{"formula": "InOCl", "sg": "Pmmn", "xc": "r2SCAN+rVV10 and r2SCAN", "α_e": 1.55, "E_b (electron polaron) [meV]": 71, "electron-polaron mass m_pol [m_0]": 0.46, "averaged LO-phonon energy E_LO [meV]": 45}
{"formula": "ilmenite-type NaMgCl3", "xc": "r²SCAN", "α_e": 2.66, "E_b (electron polaron) [meV]": 101, "electron-polaron mass m_pol [m_0]": 0.67, "averaged LO-phonon energy E_LO [meV]": 37}
{"formula": "metanatrolite (Na2Al2Si3O10)", "sg": "C2", "xc": "r²SCAN", "α_e": 3.50, "E_b (electron polaron) [meV]": 189, "electron-polaron mass m_pol [m_0]": 1.0, "valence-band Fröhlich constant": 23.0, "averaged LO-phonon energy E_LO [meV]": 51}
{"formula": "jeremejevite (Al6(BO3)5F3)", "xc": "r²SCAN", "α_e": 1.94, "E_b (electron polaron) [meV]": 211, "electron-polaron mass m_pol [m_0]": 0.90, "averaged LO-phonon energy E_LO [meV]": 106}
{"formula": "MgPtTeO6", "sg": "P-31c", "xc": "r²SCAN", "α_e": 2.02, "E_b (electron polaron) [meV]": 133, "electron-polaron mass m_pol [m_0]": 1.9, "averaged LO-phonon energy E_LO [meV]": 64}
{"formula": "CaAs2S4", "sg": "P1", "xc": "r2SCAN+rVV10 and r2SCAN", "α_e": 1.37, "E_b (electron polaron) [meV]": 36, "electron-polaron mass m_pol [m_0]": 0.44, "averaged LO-phonon energy E_LO [meV]": 26}
{"formula": "ScGe2TaO8", "sg": "I-4m2", "xc": "r²SCAN", "α_e": 3.08, "E_b (electron polaron) [meV]": 237, "electron-polaron mass m_pol [m_0]": 3.4, "valence-band Fröhlich constant": 4.43, "polaron binding energy for holes [meV]": 347, "averaged LO-phonon energy E_LO [meV]": 74}
{"formula": "ZnInF4", "sg": "P1", "xc": "r²SCAN", "α_e": 4.94, "E_b (electron polaron) [meV]": 221, "valence-band Fröhlich constant": 10.7, "averaged LO-phonon energy E_LO [meV]": 42}
{"formula": "TlLuSe2", "sg": "R-3m", "xc": "r2SCAN+rVV10 and r2SCAN", "α_e": 2.42, "E_b (electron polaron) [meV]": 49, "valence-band Fröhlich constant": 1.22, "polaron binding energy for holes [meV]": 24, "effective mass of the hole polaron [m_0]": 0.33, "averaged LO-phonon energy E_LO [meV]": 19}
{"formula": "Cs2Li14Pb3O14", "sg": "Immm", "xc": "r²SCAN", "α_e": 2.22, "E_b (electron polaron) [meV]": 136, "electron-polaron mass m_pol [m_0]": 0.92, "averaged LO-phonon energy E_LO [meV]": 59}
{"formula": "Hf3O3N2", "sg": "Cm", "xc": "r²SCAN", "α_e": 2.45, "E_b (electron polaron) [meV]": 206, "valence-band Fröhlich constant": 2.98, "polaron binding energy for holes [meV]": 253, "averaged LO-phonon energy E_LO [meV]": 83}
{"formula": "Ba4InTaO8", "sg": "Cmmm", "xc": "r²SCAN", "α_e": 2.40, "E_b (electron polaron) [meV]": 140, "electron-polaron mass m_pol [m_0]": 0.90, "valence-band Fröhlich constant": 4.34, "polaron binding energy for holes [meV]": 261, "effective mass of the hole polaron [m_0]": 5.3}
{"formula": "KBiSe2", "sg": "R-3m", "xc": "r2SCAN+rVV10 and r2SCAN", "α_e": 1.24, "E_b (electron polaron) [meV]": 24, "electron-polaron mass m_pol [m_0]": 0.27, "valence-band Fröhlich constant": 3.54, "polaron binding energy for holes [meV]": 72, "averaged LO-phonon energy E_LO [meV]": 19}
{"formula": "BaAl2O(BO3)2", "sg": "R32", "xc": "r²SCAN", "α_e": 3.14, "E_b (electron polaron) [meV]": 177, "electron-polaron mass m_pol [m_0]": 1.1, "valence-band Fröhlich constant": 13.0, "averaged LO-phonon energy E_LO [meV]": 54}
{"formula": "NiO2", "sg": "R-3m", "xc": "r2SCAN+U+rVV10 and r2SCAN+U", "α_e": 0.281, "E_b (electron polaron) [meV]": 24, "electron-polaron mass m_pol [m_0]": 0.95, "valence-band Fröhlich constant": 0.544, "polaron binding energy for holes [meV]": 46, "effective mass of the hole polaron [m_0]": 3.3}
{"formula": "ordered SnTe0.5S1.5", "sg": "C2/m", "xc": "r2SCAN+rVV10 and r2SCAN", "α_e": 0.672, "E_b (electron polaron) [meV]": 21, "electron-polaron mass m_pol [m_0]": 0.48, "valence-band Fröhlich constant": 0.880, "polaron binding energy for holes [meV]": 28, "effective mass of the hole polaron [m_0]": 0.69}
{"formula": "ScNbIr2Sb2", "sg": "Pmn21", "xc": "r²SCAN", "α_e": 0.332, "E_b (electron polaron) [meV]": 9.4, "electron-polaron mass m_pol [m_0]": 0.63, "valence-band Fröhlich constant": 0.426, "polaron binding energy for holes [meV]": 12, "effective mass of the hole polaron [m_0]": 0.83}
{"formula": "orthorhombic LaYO3", "xc": "r²SCAN", "α_e": 5.81, "averaged LO-phonon energy E_LO [meV]": 56}
{"formula": "BaLaAgS3", "sg": "Cmcm", "xc": "r2SCAN+rVV10 and r2SCAN", "α_e": 2.09, "E_b (electron polaron) [meV]": 63, "electron-polaron mass m_pol [m_0]": 1.2, "valence-band Fröhlich constant": 2.15, "polaron binding energy for holes [meV]": 65, "effective mass of the hole polaron [m_0]": 1.3}
{"formula": "ordered Ba1.5Sr0.5MgTeO6", "sg": "R3m", "xc": "r²SCAN", "α_e": 2.04, "E_b (electron polaron) [meV]": 120, "electron-polaron mass m_pol [m_0]": 0.56, "valence-band Fröhlich constant": 4.66, "polaron binding energy for holes [meV]": 286}
{"formula": "InP3O9", "sg": "Cc", "xc": "r²SCAN", "α_e": 2.42, "E_b (electron polaron) [meV]": 177, "electron-polaron mass m_pol [m_0]": 0.96, "averaged LO-phonon energy E_LO [meV]": 71}
{"formula": "Zn2AlO2N", "sg": "Cmc21", "xc": "r²SCAN", "α_e": 0.940, "E_b (electron polaron) [meV]": 71, "electron-polaron mass m_pol [m_0]": 0.33, "valence-band Fröhlich constant": 2.39, "polaron binding energy for holes [meV]": 185, "effective mass of the hole polaron [m_0]": 3.1}
{"formula": "Zn2Sn3O8", "sg": "C2/m", "xc": "r²SCAN", "α_e": 1.33, "E_b (electron polaron) [meV]": 81, "electron-polaron mass m_pol [m_0]": 0.33, "valence-band Fröhlich constant": 4.64, "polaron binding energy for holes [meV]": 303, "averaged LO-phonon energy E_LO [meV]": 60}
{"formula": "Cd3Se2S", "sg": "Cc", "xc": "r2SCAN+rVV10 and r2SCAN", "α_e": 0.416, "E_b (electron polaron) [meV]": 12, "electron-polaron mass m_pol [m_0]": 0.12, "valence-band Fröhlich constant": 1.06, "polaron binding energy for holes [meV]": 31, "averaged LO-phonon energy E_LO [meV]": 29}